Computed values

Q: What does HSE06 give for Mn2Sb [P4/nmm] (remark: not the ground state; doubtful)?
A: The cell volume is 124.9 Å³, the number of atoms in the cell is 6 and the volume per atom is 20.81 Å³.

Q: What does PET-OMAD-S (machine-learned potential) give for B2 PbS?
A: The volume of the unit cell is 46.02 Å³ and the number of atoms in the cell is 2.

Q: What does r2SCAN give for Mo3In [Pm-3n]?
A: The conventional cell volume is 131.9 Å³ and the number of atoms in the cell is 8.

Task: estimate the r2SCAN result for Pd3AuAl4 [R3].
Answer: cell volume V (hexagonal axes) 355.0 Å³, number of formula units Z 3 and volume per atom 14.79 Å³

Q: What does PBEsol give for IrCu5 [Cmmm]?
A: The unit cell volume (Z = 2) is 142.7 Å³.

Q: What does PBEsol give for ceria (CeO2) [Fm-3m]?
A: The conventional cell volume is 157.3 Å³, the number of atoms in the cell is 12 and the volume per atom is 13.11 Å³.

Q: What does PET-OMat-S (machine-learned potential) give for Ga2InAs2Sb [Cm]?
A: The unit-cell volume is 332.1 Å³ and the number of formula units Z is 2.

Task: estimate the PBEsol result for B2 MgAg [Pm-3m].
Answer: volume of the unit cell (2 atoms) 35.27 Å³

Task: estimate the r2SCAN+rVV10 result for KIr2Sb2 [I4/mmm].
Answer: volume of the conventional unit cell (10 atoms) 247.1 Å³ and volume per atom 24.71 Å³

Q: What does r2SCAN give for AsSeS [P3_121]?
A: The cell volume V (18 atoms) is 541.1 Å³.

Q: What does PBEsol+D3 give for Ga3P2Sb [I-4m2]?
A: The cell volume V is 272.8 Å³, the number of atoms in the cell is 12 and the volume per atom is 22.73 Å³.

Q: What does MACE-MPA-0+D3(BJ) (machine-learned potential) give for ScNbO4 [P-4m2]?
A: The unit-cell volume (6 atoms) is 63.80 Å³ and the volume per atom is 10.63 Å³.

Q: What does r2SCAN+U give for CrV3(PO4)6 [R3]?
A: The cell volume V (hexagonal axes, 102 atoms) is 1280 Å³.

Q: What does TPSS give for MgV3N [Pm-3m] (remark: doubtful)?
A: The conventional cell volume is 63.48 Å³ and the number of atoms in the cell is 5.

Task: estimate the PBEsol result for Pt4NbV3 [I4/mmm].
Answer: unit cell volume (Z = 2) 229.2 Å³

Q: What does rev-vdW-DF2 give for AlBN2 [P3m1]?
A: The cell volume V is 94.09 Å³ and the number of formula units Z is 3.

Q: What does r2SCAN give for Y2Mg15Zn2 [R-3m]?
A: The unit cell volume (hexagonal axes, Z = 3) is 1304 Å³.

Task: estimate the r2SCAN result for Be3Zn4S5Se2 [R3m].
Answer: cell volume (hexagonal axes) 763.5 Å³ and number of formula units Z 3

Task: estimate the r2SCAN+U result for LiMn2FeO4 [I-42m].
Answer: cell volume V 194.4 Å³ and number of formula units Z 2

Q: What does PBEsol+D3 give for MgGa2GeN4 [Pmm2]?
A: The cell volume V is 93.38 Å³, the number of formula units Z is 1 and the volume per atom is 11.67 Å³.

Task: estimate the HSE06 result for CsRhSeS [R3m].
Answer: cell volume V (hexagonal axes) 284.5 Å³ and number of formula units Z 3

Q: What does PBEsol give for Cu2ZrP2 [P-3m1]?
A: The volume of the unit cell (5 atoms) is 74.94 Å³.

Q: What does PBEsol give for KN3 [R-3m]?
A: The cell volume (hexagonal axes) is 242.1 Å³ and the number of formula units Z is 3.

Task: estimate the r2SCAN result for HfCoZn11 [C2/m].
Answer: conventional cell volume 367.6 Å³, number of atoms in the cell 26 and volume per atom 14.14 Å³

Task: estimate the PBEsol result for Sc2HfN2 [Immm].
Answer: unit cell volume (10 atoms) 136.4 Å³

Task: estimate the r2SCAN result for HfPtAl [P-62c].
Answer: cell volume V (18 atoms) 312.7 Å³

Q: What does PBEsol give for Cr3MnTe4 [P2/m]?
A: The volume of the unit cell (Z = 1) is 170.7 Å³.

Task: estimate the r2SCAN+rVV10 result for Si2Se3 [C2/m].
Answer: cell volume V 525.4 Å³ and number of formula units Z 4

Task: estimate the PBE result for Si3C2Ge [C2].
Answer: cell volume V (24 atoms) 329.2 Å³

Task: estimate the r2SCAN result for LiAsF6 [R-3] (remark: doubtful: two programs disagree under PBEsol).
Answer: volume of the unit cell (hexagonal axes, Z = 3) 269.7 Å³

Q: What does HSE06 give for Y2GeP [Cmcm]?
A: The unit cell volume is 364.8 Å³ and the number of formula units Z is 4.

Task: estimate the r2SCAN result for SrCa2MgSn2 [I-42d].
Answer: volume of the conventional unit cell 839.3 Å³ and number of atoms in the cell 24